{"formula": "LiBa4Y2Cu5O14", "sg": "Fmm2", "xc": "DFT (r2SCAN)", "principal component of the electric field gradient at the lithium site [×10²¹ V/m²]": 0.07, "quadrupole asymmetry parameter for lithium": 0.73, "Li quadrupolar coupling constant CQ (absolute value) [MHz]": 0.063, "frequency of the uppermost Li NQR line [MHz]": 0.034, "principal component of the electric field gradient at the yttrium site [×10²¹ V/m²]": 2.45, "quadrupole asymmetry parameter for yttrium": 0.80}
{"formula": "Nb2NiTe6", "sg": "C2/m", "xc": "r²SCAN+rVV10", "principal component of the electric field gradient at the nickel site [×10²¹ V/m²]": -7.90, "quadrupole asymmetry parameter for nickel": 0.20, "Ni quadrupolar coupling constant CQ (absolute value) [MHz]": 30.9, "frequency of the uppermost Ni NQR line [MHz]": 15.6, "principal component of the electric field gradient at the niobium site [×10²¹ V/m²]": 2.83, "quadrupole asymmetry parameter for niobium": 0.57}
{"formula": "C18H34N4O10U", "sg": "P-1", "xc": "r²SCAN+rVV10", "principal component of the electric field gradient at the uranium site [×10²¹ V/m²]": 105, "quadrupole asymmetry parameter for uranium": 0.36}
{"formula": "LiCuZn6", "sg": "Pmm2", "xc": "DFT (r2SCAN)", "principal component of the electric field gradient at the lithium site [×10²¹ V/m²]": -0.03, "principal component of the electric field gradient at the copper site [×10²¹ V/m²]": 0.70, "quadrupole asymmetry parameter for copper": 0.45, "Cu quadrupolar coupling constant CQ (absolute value) [MHz]": 3.72, "frequency of the uppermost Cu NQR line [MHz]": 1.92}